First-principles data

When monoclinic Ca3 P4 Zn2 (C2/m, #12) is calculated with PBEsol, the cell volume V is 353.5 Å³ and the number of formula units Z is 2.

When monoclinic C6H8CaO7 (C2/m, #12) is calculated with r²SCAN+rVV10, the cell volume V is 836.0 Å³ and the number of atoms in the cell is 88.

When tetragonal Au1 B1 S2 (I-42d, #122) is calculated with PBE, the cell volume V (16 atoms) is 261.5 Å³.

We ran r2SCAN on zincblende GeSi and found that its cell volume V is 170.5 Å³, its number of atoms in the cell is 8 and its volume per atom is 21.31 Å³.

When orthorhombic Ag1 Cu1 Ga1 Pt1 (Pmmm, #47) is calculated with PBEsol, the cell volume V (Z = 1) is 57.28 Å³.

When hexagonal N3 Ni1 V2 (P63/mcm, #193) is calculated with r2SCAN, the cell volume V (Z = 4) is 206.4 Å³ and the volume per atom is 8.600 Å³.

We ran PBEsol on rhombohedral Pb3 Se5 Sn2 (R-3m, #166) and found that its cell volume V (hexagonal axes) is 826.2 Å³, its number of atoms in the cell is 30 and its volume per atom is 27.54 Å³.

When orthorhombic As1 Br1 Sn2 (Amm2, #38) is calculated with rVV10, the cell volume V (Z = 2) is 233.7 Å³.

When monoclinic As1 Cl1 I2 Mg1 Zn2 (Pm, #6) is calculated with LDA, the cell volume V (7 atoms) is 197.0 Å³ and the volume per atom is 28.15 Å³.

When trigonal Br1 Cl2 K3 (P-3m1, #164) is calculated with r2SCAN, the cell volume V (6 atoms) is 196.3 Å³ and the volume per atom is 32.71 Å³.

We ran r2SCAN on trigonal Ga2 Rh3 Sc1 (P-3m1, #164) and found that its cell volume V (Z = 1) is 86.16 Å³ and its volume per atom is 14.36 Å³.

We ran r²SCAN+U on monoclinic Ag2 Ni1 O3 (C2/m, #12) and found that its cell volume V (24 atoms) is 298.8 Å³ and its volume per atom is 12.45 Å³.

We ran PBE+D3(BJ) on orthorhombic S2 Sn1 (Imma, #74) and found that its cell volume V is 557.2 Å³ and its number of formula units Z is 8.

When rhombohedral As3 Ba8 I4 P1 (R-3m, #166) is calculated with r²SCAN+rVV10, the cell volume V (hexagonal axes, 48 atoms) is 1964 Å³.

When tetragonal B2 Ba1 C2 (I4/mcm, #140) is calculated with r2SCAN, the cell volume V (Z = 4) is 266.0 Å³.

When triclinic Cl4 F2 Fr1 Ru1 (P-1, #2) is calculated with r2SCAN (remark: not the ground state), the cell volume V is 209.5 Å³, the number of formula units Z is 1 and the volume per atom is 26.19 Å³.

We ran PET-OMat-S (machine-learned potential) on rocksalt LiCl and found that its cell volume V (Z = 4) is 136.0 Å³ and its volume per atom is 17.00 Å³.

We ran r2SCAN on cubic Cs1 Po1 (F-43m, #216) and found that its cell volume V is 707.7 Å³ and its number of formula units Z is 4.

We ran r2SCAN on Sr2Cd2P3 (C2/m) and found that its cell volume V (Z = 4) is 688.0 Å³.

We ran optB88-vdW on hexagonal-diamond Ge (P63/mmc) and found that its cell volume V is 96.83 Å³ and its number of atoms in the cell is 4.

When orthorhombic C1 N3 V1 W3 (Amm2, #38) is calculated with MACE-MPA-0 (machine-learned potential), the cell volume V is 155.8 Å³ and the number of formula units Z is 2.

We ran MACE-MPA-0 (machine-learned potential) on rutile IrO2 and found that its cell volume V is 66.66 Å³, its number of atoms in the cell is 6 and its volume per atom is 11.11 Å³.

We ran PBE on rhombohedral Fe4 In2 Nb1 Ta1 (R-3m, #166) and found that its cell volume V (hexagonal axes, 24 atoms) is 344.3 Å³ and its volume per atom is 14.35 Å³.

When cubic C1 Lu3 Pb1 (Pm-3m, #221) is calculated with PBEsol, the cell volume V is 105.1 Å³ and the number of atoms in the cell is 5.

We ran LDA on cubic As1 Ga4 Sb3 (P-43m, #215) and found that its cell volume V is 210.9 Å³ and its number of formula units Z is 1.

We ran r²SCAN+rVV10 on CaLu2Po4 (Imma) and found that its cell volume V (Z = 4) is 981.1 Å³.

We ran r2SCAN on Pt8Ag (I4/mmm) and found that its cell volume V (18 atoms) is 277.8 Å³.

We ran SevenNet-l3i5 (machine-learned potential) on orthorhombic Cd3 Mg2 S4 Se1 (Imm2, #44) and found that its cell volume V is 408.3 Å³ and its number of formula units Z is 2.

We ran PBE+rVV10L on MnFe (P4/mmm) (remark: doubtful) and found that its cell volume V (Z = 1) is 20.70 Å³.

When monoclinic Al1 In1 O3 (Cm, #8) is calculated with r2SCAN, the cell volume V is 222.3 Å³ and the number of formula units Z is 4.

When tetragonal C1 Hf5 N4 (I4/mmm, #139) is calculated with PBEsol, the cell volume V (Z = 2) is 231.5 Å³ and the volume per atom is 11.57 Å³.

When trigonal Cd1 In2 Pd2 (P-3m1, #164) is calculated with r2SCAN, the cell volume V (5 atoms) is 99.25 Å³.